DFT results

According to r2SCAN meta-GGA, the Sn-Ba pair (Sn_Hf–Ba_Hf) in m-hafnia has a transition level above valence band (-1/-2) of 1.09 eV.
According to r2SCAN+rVV10 with HSE06 band edges, Li at the Zn position (Li_Zn) in ZnMgLa2Te5 (space group Cmc2_1) has a transition level above valence band (0/-1) of 0.02 eV and a transition level below conduction band (0/-1) of 1.36 eV.
According to HSE06 hybrid DFT, a P-on-Zn antisite (P_Zn) in chalcopyrite zinc tin phosphide (space group I-42d) has a transition level above valence band (0/-1) of 1.43 eV and a transition level below conduction band (0/-1) of 0.25 eV.
At the r2SCAN with HSE06 band edges level, interstitial O (O_i) in α-pentalithium aluminate shows a transition level above valence band (+1/0) of 0.82 eV, a transition level below conduction band (+1/0) of 5.81 eV, a transition level above valence band (0/-1) of 3.75 eV, a transition level below conduction band (0/-1) of 2.87 eV, a transition level above valence band (-1/-2) of 4.09 eV and a transition level below conduction band (-1/-2) of 2.54 eV.
At the HSE06 hybrid DFT level, the O-Hf pair (O_i–Hf_Y) in C-type yttria shows a transition level above valence band (+2/+1) of 0.42 eV, a transition level below conduction band (+2/+1) of 5.24 eV, a transition level above valence band (+1/-1) of 1.85 eV, a transition level below conduction band (+1/-1) of 3.81 eV, a transition level above valence band (-1/-2) of 5.58 eV and a transition level below conduction band (-1/-2) of 0.07 eV.
At the r2SCAN+rVV10 with HSE06 band edges level, Br at the Se position (Br_Se) in 3R-indium monoselenide (site 3a at 0 0 0.28) shows a transition level above valence band (+1/0) of 1.13 eV and a transition level below conduction band (+1/0) of 0.02 eV.
At the r2SCAN with HSE06 band edges level, Cl at the Se position (Cl_Se) in LiGeSe2 (space group P-1) (site 2i at 0.26 0.66 0.07) (remark: further charges may be stable) shows a transition level above valence band (+1/-1) of 1.32 eV and a transition level below conduction band (+1/-1) of 0.75 eV.
At the DD-RSH-CAM level, Nb at the Ti position (Nb_Ti) in TiMg6O8 (space group Fm-3m) shows a transition level above valence band (+1/0) of 5.21 eV and a transition level below conduction band (+1/0) of 2.55 eV.
At the HSE06 hybrid DFT level, a substitutional B impurity (B_Ge) in germanium (Ge) shows a transition level above valence band (0/-1) of 0.01 eV and a transition level below conduction band (0/-1) of 0.75 eV. In experiments on Ge (Fd-3m), the defect level above the valence band is 0.0104 eV (for B, 300 K, acceptor).
According to HSE06 hybrid DFT, a H interstitial defect (H_i) in beta-Mo2NdRbO8 (remark: 4f levels left out) has a transition level above valence band (+1/0) of 3.82 eV, a transition level below conduction band (+1/0) of 1.31 eV, a transition level above valence band (0/-1) of 4.83 eV and a transition level below conduction band (0/-1) of 0.30 eV.
At the r2SCAN+rVV10 with HSE06 band edges level, Zn vacancy in CdZnTe2 (space group P-4m2) shows a transition level above valence band (-1/-2) of 0.60 eV and a transition level below conduction band (-1/-2) of 1.22 eV.
According to r2SCAN with HSE06 band edges, interstitial Ti (Ti_i) in SnTiO4 (space group Cm) (remark: further charges may be stable) has a transition level above valence band (+4/+3) of 2.73 eV.
According to r2SCAN meta-GGA, a N interstitial defect (N_i) in Al20La20O60 glass (mean over sites) (remark: the same calculation in HSE06 failed its lab check; a learned potential made the glass) has a transition level above valence band (+1/0) of 1.41 eV, a transition level above valence band (0/-1) of 1.84 eV, a transition level above valence band (-1/-2) of 2.45 eV, a transition level above valence band (-2/-3) of 2.11 eV, a transition level above valence band (+1/-1) of 1.62 eV and a transition level above valence band (-1/-3) of 2.28 eV.
At the r2SCAN with HSE06 band edges level, Li at the Ca position (Li_Ca) in CaP4O11 (space group Cmce) (remark: further charges may be stable) shows a transition level above valence band (0/-1) of 2.57 eV and a transition level below conduction band (0/-1) of 4.84 eV.
At the r2SCAN with HSE06 band edges level, La on Ca's site in Ca3Al3NbSi2O14 (space group P321) (remark: further charges may be stable) shows a transition level above valence band (+1/0) of 4.23 eV and a transition level below conduction band (+1/0) of 1.37 eV.
According to HSE06 hybrid DFT, Mg at the La position (Mg_La) in SnCuLa3Se7 (space group P6_3) (remark: further charges may be stable) has a transition level above valence band (+1/0) of 0.09 eV, a transition level below conduction band (+1/0) of 2.09 eV, a transition level above valence band (0/-1) of 0.31 eV and a transition level below conduction band (0/-1) of 1.87 eV.
According to r2SCAN with HSE06 band edges, Er at the Ta position (Er_Ta) in baddeleyite-type tantalum oxynitride (remark: 4f levels left out) has a transition level above valence band (+4/+1) of 0.71 eV and a transition level below conduction band (+4/+1) of 2.41 eV.
According to r2SCAN with HSE06 band edges, B at the Si position (B_Si) in RuFeTiSi (space group F-43m) has a transition level above valence band (0/-1) of 0.00 eV and a transition level below conduction band (0/-1) of 1.37 eV.
According to HSE06 hybrid DFT, a H interstitial defect (H_i) in tin(II) telluride (SnTe) (space group Pnma) (remark: further charges may be stable) has a transition level above valence band (+1/-1) of 0.42 eV and a transition level below conduction band (+1/-1) of 0.05 eV.
According to HSE06 hybrid DFT, Cr at the Ti position (Cr_Ti) in Ti3O3N2 (space group Cmcm) (site 8f at 0 0.14 0.55) has a transition level above valence band (+2/+1) of 0.31 eV, a transition level below conduction band (+2/+1) of 2.42 eV, a transition level above valence band (+1/0) of 0.74 eV, a transition level below conduction band (+1/0) of 2.00 eV, a transition level above valence band (0/-1) of 1.14 eV and a transition level below conduction band (0/-1) of 1.59 eV.
According to HSE06 hybrid DFT, S at the O position (S_O) in vanadium(V) oxide (V2O5) (space group Pnma) (site 4c at 0.29 0.25 0.88) (remark: further charges may be stable) has a transition level above valence band (+4/0) of 2.32 eV and a transition level below conduction band (+4/0) of 1.24 eV.
According to r2SCAN with HSE06 band edges, a Be-on-Si antisite (Be_Si) in chalcopyrite beryllium silicon nitride (space group I-42d) has a transition level above valence band (+1/0) of 1.01 eV, a transition level below conduction band (+1/0) of 3.86 eV, a transition level above valence band (-1/-2) of 2.30 eV and a transition level below conduction band (-1/-2) of 2.57 eV.
According to r2SCAN+rVV10 with HSE06 band edges, Hf at the Y position (Hf_Y) in yttrium(III) telluride (Y2Te3) (space group R-3m) (remark: further charges may be stable) has a transition level above valence band (+1/0) of 1.45 eV and a transition level below conduction band (+1/0) of 0.06 eV.
At the HSE06 hybrid DFT level, a H monovacancy (V_H) in thallium formate (TlHCO2) (space group Pnna) shows a transition level above valence band (+1/0) of 2.79 eV, a transition level below conduction band (+1/0) of 1.62 eV, a transition level above valence band (0/-1) of 3.19 eV and a transition level below conduction band (0/-1) of 1.22 eV.